First-principles data

With PET-OMat-S (machine-learned potential), we obtain for La3GaBr3 (space group Pm-3m) a unit cell volume of 231.5 Å³ and a number of atoms in the cell of 7.

With r2SCAN meta-GGA, we obtain for Ti2W (space group I4/mmm) a unit cell volume (Z = 2) of 99.59 Å³.

With AM05, we obtain for oldhamite (calcium monosulfide) a unit cell volume of 180.3 Å³ and a number of atoms in the cell of 8.

Calculations on zinc monosulfide (space group P3m1) with GGA-PBEsol yield a unit cell volume of 536.3 Å³ and a number of atoms in the cell of 28.

With MACE-MPA-0 (machine-learned potential), we obtain for TiW2CuCo8 (space group P3m1) a unit cell volume (12 atoms) of 143.9 Å³.

With PET-MAD-S 1.6 (machine-learned potential), we obtain for RbScTe2 (space group R-3m) a unit cell volume (hexagonal axes, Z = 3) of 410.2 Å³.

With r2SCAN meta-GGA, we obtain for NiPt2Cu (space group R-3m) a unit cell volume (hexagonal axes) of 162.1 Å³ and a number of formula units Z of 3.

Calculations on La4ZnCd2HgSi4 (space group C2) with GGA-PBEsol yield a unit cell volume of 566.0 Å³ and a number of formula units Z of 2.

With MACE-MPA-0+D3(BJ) (machine-learned potential), we obtain for monoclinic CaGe2O5 a unit cell volume of 372.2 Å³, a number of atoms in the cell of 32 and a volume per atom of 11.63 Å³.

Calculations on RbAg2TcCl8 (space group P-1) with r²SCAN+rVV10 yield a unit cell volume of 299.4 Å³ and a number of formula units Z of 1.

Calculations on ZnTl2SnP4 (space group I-42m) with HSE06 hybrid DFT yield a unit cell volume (16 atoms) of 399.0 Å³ and a volume per atom of 24.94 Å³.

Calculations on Ti2GaSi (space group P21/m) with r2SCAN meta-GGA yield a unit cell volume (Z = 2) of 124.5 Å³.